F6 Hf1 Hg1 in P$\bar{6}$, no. 174; r²SCAN+rVV10; magnetic moment: 0.00 Bohr magnetons per atom
F2 Ne1 O1 V1 in P4mm, no. 99; r²SCAN+rVV10; magnetic moment: 0.00 Bohr magnetons per atom
Br5 Ga3 Po2 in P1, no. 1; r²SCAN+rVV10; magnetic moment: 0.00 Bohr magnetons per atom
Ag3 Ni1 in P$\bar{6}$m2, no. 187; DFT (PBEsol) (remark: doubtful); magnetic moment: 0.02 Bohr magnetons per atom
ReOsSi4 in Cm; DFT (r2SCAN); magnetic moment: 0.00 Bohr magnetons per atom
cubic double perovskite Sr$_2$ZnWO$_6$; r²SCAN+rVV10; magnetic moment: 0.00 Bohr magnetons per atom
Cl1 Cu1 in I$\bar{4}$, no. 82; r²SCAN+rVV10; magnetic moment: 0.00 Bohr magnetons per atom
B1 Ir3 Rh3 Sc2 in R3m, no. 160; DFT (r2SCAN); magnetic moment: 0.00 Bohr magnetons per atom
K2Ga2Sb2O7 in P-3m1; r²SCAN+rVV10; magnetic moment: 0.00 Bohr magnetons per atom
Mn2 O4 Sr1 in Ama2, no. 40; DFT (PBEsol); magnetic moment: 0.00 Bohr magnetons per atom
Cu7 Ir3 Sr2 in P6/mmm, no. 191; DFT (r2SCAN) (remark: the magnetic order is undecided); magnetic moment: 0.00 Bohr magnetons per atom
Cl4 Cs2 F2 V1 in C2/m, no. 12; r²SCAN+rVV10; magnetic moment: 0.00 Bohr magnetons per atom
SrMnIrO6 in P312; DFT (r2SCAN); magnetic moment: 0.00 Bohr magnetons per atom
CaSnO3 in Pnma; DFT (r2SCAN); magnetic moment: 0.00 Bohr magnetons per atom
Fe2 I6 Ti1 in C2/m, no. 12; r²SCAN+U+rVV10; magnetic moment: 0.00 Bohr magnetons per atom
Au1 Na1 in Fm$\bar{3}$m, no. 225; DFT (PBE); magnetic moment: 0.00 Bohr magnetons per atom
K2VBr4F2 in I4/mmm; r²SCAN+U; magnetic moment: 0.00 Bohr magnetons per atom
Cs2VF4 in I4/mmm; DFT (PBEsol); magnetic moment: 0.00 Bohr magnetons per atom
Br3 Y1 in R$\bar{3}$, no. 148; HSE06+D3; magnetic moment: 0.00 Bohr magnetons per atom
FrRaF3 in R-3c; r²SCAN+rVV10; magnetic moment: 0.00 Bohr magnetons per atom
CaSO4 in P-6m2; DFT (r2SCAN); magnetic moment: 0.00 Bohr magnetons per atom
Cs2HgTe in Fm-3m; DFT (r2SCAN); magnetic moment: 0.00 Bohr magnetons per atom
Ca5 P4 Sr1 in P$\bar{3}$m1, no. 164; LAK; magnetic moment: 0.00 Bohr magnetons per atom
F3 Li1 Ti1 in Pm$\bar{3}$m, no. 221; DFT (r2SCAN); magnetic moment: 0.00 Bohr magnetons per atom